Simulation summary

With r2SCAN, we obtain for Ga1 Ir1 O6 Sr1 in #149 (remark: has imaginary modes) a most imaginary phonon frequency of -87 cm-1.